DFT results

Th3Si2 (P4/mbm, tetragonal)
functional: SevenNet-l3i5 (machine-learned potential)
cell volume (Z = 2): 256.3 Å³